NbRh₂Sb₂Y (Pmn2₁), holes by r²SCAN with spin–orbit coupling (remark: The undoped crystal's own electrons and holes change the coefficient by 10 μV/K or more up to 10¹⁸ per cm³ at 600 K and up to 10¹⁹ at 900 K, and the second set's often at heavier doping and lower temperature too. Those values hang on the gap, and on giving electrons and holes the same relaxation time. HSE06 gives these bands a gap of 1.07 eV) => maximum power factor divided by relaxation time at 300 K 5.7 ×10¹⁰ W/(m K² s), maximum power factor divided by relaxation time at 600 K 18 ×10¹⁰ W/(m K² s), maximum power factor divided by relaxation time at 900 K 33 ×10¹⁰ W/(m K² s)
BaSeTe (Imm2), electrons by HSE06 with spin–orbit coupling => maximum power factor divided by relaxation time at 300 K 5.0 ×10¹⁰ W/(m K² s), maximum power factor divided by relaxation time at 600 K 1.3 ×10¹⁰ W/(m K² s), maximum power factor divided by relaxation time at 900 K 4.1 ×10¹⁰ W/(m K² s)
Al₂BaSi₂ (Cmcm), electrons by r²SCAN with spin–orbit coupling (remark: The undoped crystal's own electrons and holes change the coefficient by 10 μV/K or more up to 10²¹ per cm³ at 300 K, up to 10²¹ at 600 K and up to 10²¹ at 900 K, and the second set's often at heavier doping and lower temperature too. Those values hang on the overlap, and on giving electrons and holes the same relaxation time. r2SCAN can close a real gap) => maximum power factor divided by relaxation time at 900 K 1.2 ×10¹⁰ W/(m K² s)
Ca₂MgNSb (P4/mmm), electrons by HSE06 with spin–orbit coupling => maximum power factor divided by relaxation time at 300 K 2.7 ×10¹⁰ W/(m K² s), maximum power factor divided by relaxation time at 600 K 5.0 ×10¹⁰ W/(m K² s), maximum power factor divided by relaxation time at 900 K 12 ×10¹⁰ W/(m K² s)
CuLaSe₂ (P2₁/c), electrons by HSE06 with spin–orbit coupling => maximum power factor divided by relaxation time at 300 K 3.9 ×10¹⁰ W/(m K² s), maximum power factor divided by relaxation time at 600 K 13 ×10¹⁰ W/(m K² s), maximum power factor divided by relaxation time at 900 K 25 ×10¹⁰ W/(m K² s)
Ca2(BO3)Cl (P21/c), holes by HSE06 with spin–orbit coupling (remark: The holes are so heavy that they may hop rather than move in bands, which the calculation assumes) => maximum power factor divided by relaxation time at 300 K 9.4 ×10¹⁰ W/(m K² s), maximum power factor divided by relaxation time at 600 K 12 ×10¹⁰ W/(m K² s), maximum power factor divided by relaxation time at 900 K 12 ×10¹⁰ W/(m K² s)
BaMg2Si2 (I4/mmm), holes by HSE06 with spin–orbit coupling => maximum power factor divided by relaxation time at 300 K 1.6 ×10¹⁰ W/(m K² s), maximum power factor divided by relaxation time at 600 K 6.1 ×10¹⁰ W/(m K² s), maximum power factor divided by relaxation time at 900 K 12 ×10¹⁰ W/(m K² s)
Se₅Sn (C2/m), electrons by HSE06 with spin–orbit coupling => peak relaxation-time-normalized power factor at 300 K with S at least 100 μV K⁻¹ in absolute value 5.6 ×10¹⁰ W/(m K² s)
Cu₂HgS₂Se₂Sn (Fmm2), electrons by r²SCAN with spin–orbit coupling (remark: The undoped crystal's own electrons and holes change the coefficient by 10 μV/K or more up to 10¹⁸ per cm³ at 300 K, up to 10¹⁹ at 600 K and up to 10¹⁹ at 900 K, and the second set's often at heavier doping and lower temperature too. Those values hang on the gap, and on giving electrons and holes the same relaxation time. r2SCAN usually makes a gap too narrow. HSE06 gives these bands a gap of 0.54 eV) => maximum power factor divided by relaxation time at 300 K 3.1 ×10¹⁰ W/(m K² s), maximum power factor divided by relaxation time at 600 K 11 ×10¹⁰ W/(m K² s), maximum power factor divided by relaxation time at 900 K 21 ×10¹⁰ W/(m K² s)
Rb3Sc(OH)6 (R-3c), electrons by r²SCAN with spin–orbit coupling => maximum power factor divided by relaxation time at 300 K 3.0 ×10¹⁰ W/(m K² s), maximum power factor divided by relaxation time at 600 K 8.2 ×10¹⁰ W/(m K² s), maximum power factor divided by relaxation time at 900 K 15 ×10¹⁰ W/(m K² s)
In₂S₅Zn₂ (R3m), electrons by r²SCAN with spin–orbit coupling (remark: The undoped crystal's own electrons and holes change the coefficient by 10 μV/K or more up to 10¹⁸ per cm³ at 600 K and up to 10¹⁹ at 900 K, and the second set's often at heavier doping and lower temperature too. Those values hang on the gap, and on giving electrons and holes the same relaxation time. r2SCAN usually makes a gap too narrow. HSE06 gives these bands a gap of 0.85 eV) => maximum power factor divided by relaxation time at 300 K 1.6 ×10¹⁰ W/(m K² s), maximum power factor divided by relaxation time at 600 K 4.1 ×10¹⁰ W/(m K² s), maximum power factor divided by relaxation time at 900 K 7.2 ×10¹⁰ W/(m K² s)
Sr2NdTaO6 (P21/c), electrons by r²SCAN with spin–orbit coupling => peak relaxation-time-normalized power factor at 300 K with S at least 100 μV K⁻¹ in absolute value 12 ×10¹⁰ W/(m K² s)